Simulation summary

r2SCAN+rVV10 run on CsYbS2 (P63/mmc), at T = 300 K finished: lattice thermal conductivity (k_L) = 5.3 W m⁻¹ K⁻¹, lattice thermal conductivity without isotope scattering = 5.4 W m⁻¹ K⁻¹, lattice thermal conductivity κ_L for 100 nm grains = 3.7 W m⁻¹ K⁻¹, thermal diffusivity α (lattice only) = 3.8 mm²/s, constant-volume heat capacity = 1.41 MJ/(m³ K), C_v-weighted anharmonic phonon linewidth as % of frequency = 0.86
PBE0-1/3 run on ordered CoPSe0.25S0.75 (R3) finished: mean atomic volume = 13.4 Å³ per atom
DFT-r2SCAN run on Sc4Pd2AgZn (R-3m) finished: V_zz(Pd) = 0.13 ×10²¹ V/m², electric field gradient asymmetry η at the palladium nucleus = 0.00, Pd quadrupolar coupling magnitude = 2.11 MHz, highest Pd NQR frequency = 0.633 MHz, V_zz(Ag) = -0.69 ×10²¹ V/m², electric field gradient asymmetry η at the silver nucleus = 0.00
r2SCAN+rVV10 run on KLi2LaSb2 (P-3m1) finished: E_hull = 0.0 meV/atom, atomization energy per atom = 3.31 eV atom⁻¹, theoretical density = 4.20 g/cm³, formation energy with SOC = -0.982 eV atom⁻¹
MACE-MPA-0 (machine-learned potential) run on VMnGa (I4mm) finished: polycrystalline shear modulus in the Voigt-Reuss-Hill approximation = 83.35 GPa, VRH-averaged elastic modulus E = 210.1 GPa, C11 = 231.3 GPa, C12 = 107.0 GPa, C13 = 100.9 GPa, C33 = 233.2 GPa
r2SCAN+D3 run on a-As38Ge20S36.1Se5.9 (remark: a learned potential made the glass) finished: energy of formation (E_form) = -0.084 eV atom⁻¹
DFT-r2SCAN run on LaCrAl11 (C2/m) finished: stiffness coefficient c46 = -9.8 GPa
DFT-r2SCAN run on HfAu (P4/nmm) finished: (1/ρ)(dρ/dT) at room temperature = 0.35 % per K, resistivity ρ at T = 77 K = 3.1 uOhm cm, electrical resistivity ρ at room temperature of a 8 nm wire oriented along the most favourable of the three axes = 28 uOhm cm, current-weighted average electron MFP ⟨ℓ⟩ at room temperature = 9.6 nm, transport relaxation time τ_tr (Drude model, 300 K) = 15 fs, carrier thermal conductivity at room temperature according to the Wiedemann–Franz law = 46 W m⁻¹ K⁻¹
r2SCAN+rVV10 with HSE06 band edges run on ML GaS contacted by Ga(010) (remark: this method failed a lab check: a barrier's change between two contacts, against spectra) finished: E_c − E_F at the interface = 0.864 eV, E_F − E_v at the interface = 2.41 eV
DFT-r2SCAN run on MgNbO3F (C2/m) finished: bulk modulus (K) = 119 GPa
DFT-r2SCAN run on φ-AgIn2 (I4/mcm), (110) surface, ending in half a plane of In over In finished: outward shift δz of outer In atoms with respect to mid-slab = -0.09 Å
DD-r2SCANH with spin-orbit coupling run on MgCd2In2As2Se2S (Imm2) finished: E_g^dir − E_g (DD-r2SCANH) = 0.01 eV
r2SCAN+rVV10 run on Fd-3m Gd2Sn2O7(110) covered by Fm-3m Ag(111) (remark: this method failed a lab check: work of separation) finished: work of separation W_sep = 0.712 J/m^2
r2SCAN+rVV10 run on Rb5AuO2Te (P4/mmm) finished: elastic shear modulus = 10.9 GPa, Young's modulus E = 28.5 GPa, Poisson's ratio = 0.30, theoretical density = 4.37 g/cm³, bulk modulus (K) = 23.8 GPa, universal anisotropy factor A_U = 0.97
DFT-r2SCAN run on SrGaP (Pnma) finished: elastic shear modulus = 21 GPa, Young's modulus E = 53 GPa
r2SCAN+rVV10 run on Rb2CuCl4 (Cmce) finished: E_hull = 0.0 meV/atom, atomization energy per atom = 3.27 eV atom⁻¹, theoretical density = 3.24 g/cm³
HSE06+D3 run on Ca2(CN2)F2 (P-3m1) finished: calculated band gap = 5.43 eV
DFT-r2SCAN run on Ca2MgMoO6 (P21/c) finished: V_zz(Ca) = -2.07 ×10²¹ V/m², electric field gradient asymmetry η at the calcium nucleus = 0.19, Ca quadrupolar coupling magnitude = 2.04 MHz, highest Ca NQR frequency = 0.435 MHz, V_zz(Mg) = -0.29 ×10²¹ V/m², electric field gradient asymmetry η at the magnesium nucleus = 0.28
r2SCAN+rVV10 run on Sr4BiAsN (Cmcm) finished: orbital-resolved DOS at E_F for Sr 4d (eV⁻¹ per Sr atom) = 0.16, orbital-resolved DOS at E_F for Bi 6s (eV⁻¹ per Bi atom) = 0.004, orbital-resolved DOS at E_F for Bi 6p (eV⁻¹ per Bi atom) = 0.94, orbital-resolved DOS at E_F for As 4s (eV⁻¹ per As atom) = 0.003, orbital-resolved DOS at E_F for As 4p (eV⁻¹ per As atom) = 0.83, orbital-resolved DOS at E_F for N 2p (eV⁻¹ per N atom) = 1.12
DFT-r2SCAN run on TlThN (P4/nmm) finished: mean atomic volume = 23.7 Å³ per atom
r2SCAN+rVV10 run on P-4m2 AlInAs2(112) [zincblende (110)] covered by I4/mmm In(101) finished: shortest film–substrate distance = 2.70 Å, interfacial dipole shift = -0.728 eV
r2SCAN+rVV10 run on P21/c ZrO2(110) on P42/mnm MgF2(101) finished: work of separation W_sep = 0.801 J/m^2, shortest film–substrate distance = 2.12 Å, interfacial dipole shift = -1.02 eV
SevenNet-l3i5 (machine-learned potential) run on Pb2HgSeTe2 (I4/mmm) finished: heat of formation = -0.31 eV atom⁻¹
r2SCAN+rVV10 run on Ba6As3IBr2 (C2/m) finished: mean Bader charge on barium atoms = 1.36 e, mean Bader charge on arsenic atoms = -1.87 e, mean Bader charge on iodine atoms = -0.82 e, mean Bader charge on bromine atoms = -0.86 e
DFT-r2SCAN run on diamond cubic Si (Fd-3m), N on Si's site next to Se on Si's site finished: pair binding energy ((N_Si–Se_Si)⁺¹ from N_Si⁰ + Se_Si⁺¹, energy released on pairing) = 2.38 eV, pair binding energy ((N_Si–Se_Si)⁰ from N_Si⁰ + Se_Si⁰, energy released on pairing) = 2.25 eV
r2SCAN+U+rVV10 run on NaCu2ZrCl8 (P-1) finished: average atomic basin volume of sodium from Bader analysis = 9.3 Å3, average atomic basin volume of copper from Bader analysis = 13.7 Å3, average atomic basin volume of zirconium from Bader analysis = 11.7 Å3, average atomic basin volume of chlorine from Bader analysis = 29.7 Å3
r2SCAN+rVV10 shifted to the HSE06 gap run on C13H16N4OS (P-1) finished: real part of the refractive index at 589 nm with the electric field 29° off the a axis = 1.69, principal refractive index at 589 nm (23° from b) = 1.83, principal index of refraction at λ = 589 nm with vibration direction 14° from c = 2.01
r2SCAN with HSE06 band edges run on BaTiO3 (C2221), K on Ba's site, site 8c at 0.01 0.33 0.1, in the growth that favours it most finished: defect formation energy of the +1 charge state for E_F at the valence band edge = 0.36 eV, defect formation energy of the -1 charge state for E_F at the valence band edge = 1.87 eV
DFT-r2SCAN run on NaPaF6 (Fm-3m) finished: n-type DOS effective mass = 42 m_e, 300 K effective density of conduction-band states N_C = 6.7e+21 cm^-3, energy offset of the second conduction band from the first = 0.57 eV, hole effective mass m_p* = 14 m_e, effective hole mass for density of states calculations = 26 m_e, effective DOS N_v (T = 300 K) = 3.4e+21 cm^-3
HSE06+D3 run on Y3Fe5O12 garnet finished: length of lattice vector a = 12.287 Å [lab value: a = 12.38 Å (garnet, undoped)]
DFT (LDA) run on MoNi2, (001) surface slab, approximately 8 Å in thickness, {0001}-oriented with respect to the parent hexagonal axes finished: work function φ = 5.05 eV
DFT-r2SCAN run on ZrVSn (I4/mmm) finished: lowest zone-center optical phonon frequency (negative if imaginary) = 94.31 cm⁻¹